DFT results

Crystal & Functional & Remark & Result \\
\hline
amorphous Al$_{2}$O$_{3}$-BaO-HfO$_{2}$-SrO (29.9 mol% BaO, 17.7 mol% HfO$_{2}$ and 16.3 mol% SrO, balance Al$_{2}$O$_{3}$) & r²SCAN+rVV10 & a learned potential made the glass; this method failed its lab check; its conductivities tend to be low & Allen-Feldman thermal conductivity at 600 K 0.763 W/(m K) \\
amorphous Si67B21H12 at 2.285 g/cm³ & r²SCAN+rVV10 & a learned potential made the glass; this method failed its lab check; its conductivities tend to be low & Allen-Feldman thermal conductivity at 100 K 0.407 W/(m K); Allen-Feldman thermal conductivity at 150 K 0.536 W/(m K); Allen-Feldman thermal conductivity at 200 K 0.610 W/(m K); Allen-Feldman thermal conductivity at 250 K 0.654 W/(m K); Allen-Feldman thermal conductivity at 400 K 0.712 W/(m K); Allen-Feldman thermal conductivity at 500 K 0.727 W/(m K) \\
amorphous Si56Al38Ca6 oxide & r²SCAN+rVV10 & a learned potential made the glass; this method failed its lab check; its conductivities tend to be low & Allen-Feldman thermal conductivity at 100 K 0.434 W/(m K); Allen-Feldman thermal conductivity at 150 K 0.619 W/(m K); Allen-Feldman thermal conductivity at 200 K 0.749 W/(m K); Allen-Feldman thermal conductivity at 250 K 0.844 W/(m K); Allen-Feldman thermal conductivity at 400 K 1.01 W/(m K); Allen-Feldman thermal conductivity at 500 K 1.07 W/(m K) \\
amorphous C58Si42 at 2.582 g/cm³ & r²SCAN+rVV10 & a learned potential made the glass; this method failed its lab check; its conductivities tend to be low & Allen-Feldman thermal conductivity at 600 K 1.44 W/(m K) \\
amorphous C$_{0.81}$H$_{0.19}$ (density 2.206 g/cm³) & r²SCAN+rVV10 & a learned potential made the glass; this method failed its lab check; its conductivities tend to be low & Allen-Feldman thermal conductivity at 100 K 0.421 W/(m K); Allen-Feldman thermal conductivity at 150 K 0.732 W/(m K); Allen-Feldman thermal conductivity at 200 K 1.03 W/(m K); Allen-Feldman thermal conductivity at 250 K 1.30 W/(m K); Allen-Feldman thermal conductivity at 400 K 1.88 W/(m K); Allen-Feldman thermal conductivity at 500 K 2.12 W/(m K) \\
an amorphous solid of 72.2% SiO2, 27.8% Na2O by moles & r²SCAN+rVV10 & a learned potential made the glass; this method failed its lab check; its conductivities tend to be low & Allen-Feldman thermal conductivity at 600 K 0.934 W/(m K) \\
amorphous Y$_{2}$O$_{3}$-doped HfO$_{2}$ (5.3 mol% Y$_{2}$O$_{3}$) & r²SCAN+rVV10 & a learned potential made the glass; this method failed its lab check; its conductivities tend to be low & Allen-Feldman thermal conductivity at 600 K 1.04 W/(m K) \\
amorphous Na$_{2}$O-Al$_{2}$O$_{3}$-SiO$_{2}$-MgO (25.2 mol% Na$_{2}$O, 23 mol% Al$_{2}$O$_{3}$ and 22.2 mol% MgO, balance SiO$_{2}$) & r²SCAN+rVV10 & a learned potential made the glass; this method failed its lab check; its conductivities tend to be low & Allen-Feldman thermal conductivity at 600 K 1.08 W/(m K) \\
amorphous SiO$_{x}$N$_{y}$ (N/(N+O) = 0.11) & r²SCAN+rVV10 & a learned potential made the glass; the cells have voids; this method failed its lab check; its conductivities tend to be low & Allen-Feldman thermal conductivity at 100 K 0.449 W/(m K); Allen-Feldman thermal conductivity at 150 K 0.645 W/(m K); Allen-Feldman thermal conductivity at 200 K 0.785 W/(m K); Allen-Feldman thermal conductivity at 250 K 0.887 W/(m K); Allen-Feldman thermal conductivity at 400 K 1.07 W/(m K); Allen-Feldman thermal conductivity at 500 K 1.14 W/(m K) \\
amorphous Al$_{0.72}$La$_{0.28}$O$_{1.5}$ & r²SCAN+rVV10 & a learned potential made the glass; this method failed its lab check; its conductivities tend to be low & Allen-Feldman thermal conductivity at 600 K 1.17 W/(m K) \\
amorphous Se$_{41}$S$_{31}$Te$_{15}$As$_{13}$ & r²SCAN+rVV10 & a learned potential made the glass; this method failed its lab check; its conductivities tend to be low & Allen-Feldman thermal conductivity at 600 K 0.134 W/(m K) \\
amorphous HfO$_{2}$-Al$_{2}$O$_{3}$-La$_{2}$O$_{3}$-SiO$_{2}$ (29.1 mol% Al$_{2}$O$_{3}$, 6.6 mol% SiO$_{2}$ and 3.3 mol% La$_{2}$O$_{3}$, balance HfO$_{2}$) & r²SCAN+rVV10 & a learned potential made the glass; this method failed its lab check; its conductivities tend to be low & Allen-Feldman thermal conductivity at 600 K 1.01 W/(m K) \\
amorphous As33Se43S24 & r²SCAN+rVV10 & a learned potential made the glass; this method failed its lab check; its conductivities tend to be low & Allen-Feldman thermal conductivity at 600 K 0.150 W/(m K) \\
amorphous Hf$_{0.41}$Al$_{0.39}$Si$_{0.2}$O$_{x}$N$_{y}$ (N/(N+O) = 0.45) & r²SCAN+rVV10 & a learned potential made the glass; this method failed its lab check; its conductivities tend to be low & Allen-Feldman thermal conductivity at 100 K 0.340 W/(m K); Allen-Feldman thermal conductivity at 150 K 0.504 W/(m K); Allen-Feldman thermal conductivity at 200 K 0.639 W/(m K); Allen-Feldman thermal conductivity at 250 K 0.743 W/(m K); Allen-Feldman thermal conductivity at 400 K 0.924 W/(m K); Allen-Feldman thermal conductivity at 500 K 0.985 W/(m K) \\
amorphous As$_{0.1}$Se$_{0.9}$ & r²SCAN+rVV10 & a learned potential made the glass; this method failed its lab check; its conductivities tend to be low & Allen-Feldman thermal conductivity at 100 K 0.126 W/(m K); Allen-Feldman thermal conductivity at 150 K 0.132 W/(m K); Allen-Feldman thermal conductivity at 200 K 0.134 W/(m K); Allen-Feldman thermal conductivity at 250 K 0.136 W/(m K); Allen-Feldman thermal conductivity at 400 K 0.137 W/(m K); Allen-Feldman thermal conductivity at 500 K 0.137 W/(m K) \\
amorphous HfO$_{2}$-WO$_{3}$ (40 mol% WO$_{3}$, balance HfO$_{2}$) & r²SCAN+rVV10 & a learned potential made the glass; the cells have voids; this method failed its lab check; its conductivities tend to be low & Allen-Feldman thermal conductivity at 600 K 0.663 W/(m K) \\
amorphous Ta42Te58 oxide & r²SCAN+rVV10 & a learned potential made the glass; this method failed its lab check; its conductivities tend to be low & Allen-Feldman thermal conductivity at 100 K 0.300 W/(m K); Allen-Feldman thermal conductivity at 150 K 0.394 W/(m K); Allen-Feldman thermal conductivity at 200 K 0.461 W/(m K); Allen-Feldman thermal conductivity at 250 K 0.510 W/(m K); Allen-Feldman thermal conductivity at 400 K 0.594 W/(m K); Allen-Feldman thermal conductivity at 500 K 0.621 W/(m K) \\
amorphous C–H (50 at.% C and 50 at.% H, density 2.273 g/cm³) & r²SCAN+rVV10 & a learned potential made the glass; the glass is under strong stress; this method failed its lab check; its conductivities tend to be low & Allen-Feldman thermal conductivity at 600 K 2.07 W/(m K) \\
amorphous Sb50As19S31 & r²SCAN+rVV10 & a learned potential made the glass; this method failed its lab check; its conductivities tend to be low & Allen-Feldman thermal conductivity at 600 K 0.176 W/(m K) \\
amorphous In$_{0.65}$Sn$_{0.35}$O$_{1.675}$ & r²SCAN+rVV10 & a learned potential made the glass; this method failed its lab check; its conductivities tend to be low & Allen-Feldman thermal conductivity at 100 K 0.434 W/(m K); Allen-Feldman thermal conductivity at 150 K 0.570 W/(m K); Allen-Feldman thermal conductivity at 200 K 0.666 W/(m K); Allen-Feldman thermal conductivity at 250 K 0.732 W/(m K); Allen-Feldman thermal conductivity at 400 K 0.833 W/(m K); Allen-Feldman thermal conductivity at 500 K 0.863 W/(m K) \\
amorphous Te$_{68}$Si$_{21}$In$_{11}$ & r²SCAN+rVV10 & a learned potential made the glass; this method failed its lab check; its conductivities tend to be low & Allen-Feldman thermal conductivity at 100 K 0.105 W/(m K); Allen-Feldman thermal conductivity at 150 K 0.109 W/(m K); Allen-Feldman thermal conductivity at 200 K 0.111 W/(m K); Allen-Feldman thermal conductivity at 250 K 0.112 W/(m K); Allen-Feldman thermal conductivity at 400 K 0.113 W/(m K); Allen-Feldman thermal conductivity at 500 K 0.113 W/(m K) \\
amorphous SiO$_{2}$-Al$_{2}$O$_{3}$-B$_{2}$O$_{3}$ (19.3 mol% Al$_{2}$O$_{3}$ and 14 mol% B$_{2}$O$_{3}$, balance SiO$_{2}$) & r²SCAN+rVV10 & a learned potential made the glass; this method failed its lab check; its conductivities tend to be low & Allen-Feldman thermal conductivity at 100 K 0.388 W/(m K); Allen-Feldman thermal conductivity at 150 K 0.544 W/(m K); Allen-Feldman thermal conductivity at 200 K 0.656 W/(m K); Allen-Feldman thermal conductivity at 250 K 0.738 W/(m K); Allen-Feldman thermal conductivity at 400 K 0.885 W/(m K); Allen-Feldman thermal conductivity at 500 K 0.939 W/(m K) \\
amorphous Ge$_{50}$Te$_{39}$Si$_{11}$ & r²SCAN+rVV10 & a learned potential made the glass; this method failed its lab check; its conductivities tend to be low & Allen-Feldman thermal conductivity at 100 K 0.159 W/(m K); Allen-Feldman thermal conductivity at 150 K 0.169 W/(m K); Allen-Feldman thermal conductivity at 200 K 0.174 W/(m K); Allen-Feldman thermal conductivity at 250 K 0.176 W/(m K); Allen-Feldman thermal conductivity at 400 K 0.178 W/(m K); Allen-Feldman thermal conductivity at 500 K 0.179 W/(m K) \\
amorphous Si$_{0.64}$C$_{0.2}$H$_{0.08}$N$_{0.08}$ (density 2.433 g/cm³) & r²SCAN+rVV10 & a learned potential made the glass; this method failed its lab check; its conductivities tend to be low & Allen-Feldman thermal conductivity at 100 K 0.390 W/(m K); Allen-Feldman thermal conductivity at 150 K 0.558 W/(m K); Allen-Feldman thermal conductivity at 200 K 0.664 W/(m K); Allen-Feldman thermal conductivity at 250 K 0.732 W/(m K); Allen-Feldman thermal conductivity at 400 K 0.831 W/(m K); Allen-Feldman thermal conductivity at 500 K 0.860 W/(m K) \\